| Compound | Space group | Theory | Result |
|---|---|---|---|
| AgAlS2 | Pna21 | HSE06 | unit-cell volume 343.8 Å³; number of atoms in the cell 16 |
| KMnS2 | Pnma | r²SCAN | unit-cell volume (16 atoms) 369.4 Å³ |
| BaSrSi | F-43m | PET-MAD-S 1.6 (machine-learned potential) | unit-cell volume 475.0 Å³; number of atoms in the cell 12 |
| Ba2AlSbO6 | Fm-3m | r²SCAN | unit-cell volume (40 atoms) 506.4 Å³ |
| Ga2NCl | P3m1 | rVV10 | unit-cell volume 319.7 Å³; number of formula units Z 4 |
| MgCdAl4O8 | F-43m | SevenNet-0 (machine-learned potential) | unit-cell volume 577.4 Å³; number of atoms in the cell 56; volume per atom 10.31 Å³ |
| LiEuS2 | R-3m | r²SCAN | unit-cell volume (hexagonal axes, 12 atoms) 256.9 Å³ |
| ScAl2GaN4 | Cmmm | HSE06 | unit-cell volume 149.8 Å³; number of atoms in the cell 16 |